Calculated properties

CuV<sub>2</sub>O<sub>6</sub> in No. 2 by hybrid DFT (HSE06) → calculated electronic band gap 3.32 eV
Ba3Sc2O5F2 in I4/mmm by hybrid DFT (HSE06) → calculated electronic band gap 5.47 eV
Hg<sub>4</sub>Cd<sub>6</sub>SnSe<sub>12</sub> in No. 111 by r2SCAN+rVV10 → calculated electronic band gap 0.59 eV
Sn<sub>5</sub>S<sub>2</sub>Se<sub>3</sub> in No. 166, in the Pb<sub>5</sub>S<sub>2</sub>Se<sub>3</sub> lattice by hybrid DFT (HSE06) → calculated electronic band gap 0.00 eV
CsPuSeF2 in Cmcm by hybrid DFT (HSE06) → calculated electronic band gap 1.09 eV
Rb2MnI5 in I4mm by hybrid DFT (HSE06) → calculated electronic band gap 0.41 eV
FeSi4As2P2 in P1 by DFT (LDA) → calculated electronic band gap 0.86 eV
GaAl<sub>4</sub>P<sub>5</sub> in No. 119 by r2SCAN0 → calculated electronic band gap 3.10 eV